{"compound": "Sr0.5Ba0.5WO4", "space_group": "I41/a", "system": "disordered solid solution", "method": "r2SCAN", "formation energy from the elements [eV/atom]": -2.88}
{"compound": "NiBF6", "space_group": "P-1", "method": "r²SCAN+U", "formation energy from the elements [eV/atom]": -2.40}
{"compound": "strontium calcium aluminum germanide Sr2CaAlGe2", "space_group": "Ibam", "method": "r2SCAN", "formation energy from the elements [eV/atom]": -0.54}
{"compound": "Ta-Ag compound TaAg", "space_group": "P4/nmm", "method": "RPA@PBEsol", "remark": "doubtful: it includes the strain energy of another functional's geometry", "formation energy from the elements [eV/atom]": 0.27}
{"compound": "Mg-Zr-Zn compound MgZr2Zn6", "space_group": "P6/mmm", "method": "r2SCAN", "formation energy from the elements [eV/atom]": -0.27}
{"compound": "TlSe-type thallium indium diselenide", "method": "r²SCAN+rVV10", "formation energy from the elements [eV/atom]": -0.67}
{"compound": "TaPt2", "space_group": "Immm", "method": "r2SCAN", "formation energy from the elements [eV/atom]": -0.80}
{"compound": "HfSiS", "space_group": "P4/nmm", "method": "r2SCAN", "formation energy from the elements [eV/atom]": -1.26}
{"compound": "zirconium zinc indium nitride Zr4ZnInN2", "space_group": "P-6m2", "method": "r²SCAN+rVV10+SOC", "formation energy from the elements [eV/atom]": -1.20}
{"compound": "barium indium oxide BaIn2O4", "space_group": "P21/c", "method": "HSEsol", "formation energy from the elements [eV/atom]": -2.02}
{"compound": "calcium aluminum indium oxide CaAlInO4", "space_group": "P21/m", "method": "MACE-MPA-0 (machine-learned potential)", "formation energy from the elements [eV/atom]": -2.60}
{"compound": "Ti4GaC2Se", "space_group": "P-6m2", "method": "r²SCAN+SOC", "formation energy from the elements [eV/atom]": -1.05}